Simulation summary

crystal & space group & theory & result \\
\hline
BaMgI4 & P21/c & HSEsol & unit cell volume 1014 Å³; number of atoms in the cell 24; volume per atom 42.25 Å³ \\
Sr$_{2}$MnI$_{6}$ & P$\bar{3}$1m, trigonal & r2SCAN+rVV10 & unit cell volume 375.6 Å³; number of atoms in the cell 9 \\
SrAg$_{2}$GeS$_{2}$Se$_{2}$ & P1, triclinic & PBEsol & unit cell volume 371.9 Å³; number of formula units Z 2 \\
Rb$_{2}$HfF$_{4}$Br$_{2}$ & C2/m, monoclinic & r2SCAN & unit cell volume (Z = 2) 440.9 Å³ \\